Calculated properties

compound, space group, theory, incompressibility [GPa]
Sr2Ru3O8, C2/m, DFT-r2SCAN, 127
ScAl2C2, P-3m1, DFT-PBEsol, 167
SrNi2F6, P-31m, r2SCAN+U, 79
MgIr2Zn3Ge2, No. 156, DFT-r2SCAN, 141
Tm3Pt4, No. 148, DFT-r2SCAN, 133
Sc3Mg2Ru, Cmmm, DFT-r2SCAN, 67
La5C2Br9, P-1, DFT-r2SCAN, 31
BaAuZn, No. 194, DFT-r2SCAN, 43